Simulation summary

Fr2NpO2Br4 in P21/c | r²SCAN+rVV10 | distance to the convex hull: 0.0 meV per atom | calculated density: 5.66 g/cc | energy of formation including the spin-orbit interaction: -2.175 eV/atom
Ge3MoN4 in P-1 | r²SCAN+rVV10 | atomic volume: 13.6 A^3/atom
CsUSeS in R3m | r²SCAN+rVV10 | Fermi-level DOS including spin-orbit effects: 0.14 per eV per atom
LaAcO2Te in I4mm | r²SCAN shifted to the HSE06 gap+SOC | refractive index n (λ → ∞): 2.41 | high-frequency dielectric constant ε∞: 5.83 | index of refraction at 589 nm: 2.58 | long-wavelength Δn: 0.126 | birefringence (λ = 589 nm): 0.197 | Abbe value: 9.6
CaAg2F8 in I422 | r²SCAN | εs: 5.2
TiRh2Li in P4/mmm | PET-MAD-S 1.6 (machine-learned potential) | G_VRH: 65.14 GPa | VRH Young's modulus: 168.5 GPa | elastic constant C11: 254.8 GPa | elastic constant C12: 125.1 GPa | elastic constant C13: 55.08 GPa | elastic constant C33: 252.7 GPa
YbI2 in P-3m1 | r²SCAN+SOC | spin splitting ΔEVB: 0.00 meV | spin-splitting coefficient αVB: 0.00 eV Å | conduction-band spin splitting: 0.00 meV | SOC-induced spin-splitting parameter α (conduction band): 0.00 eV Å
YAuSi in P-6m2, neutral Au vacancy, 36-atom cell | r²SCAN | density of states within about 0.4 eV of the Fermi energy: 0.524 states/eV per atom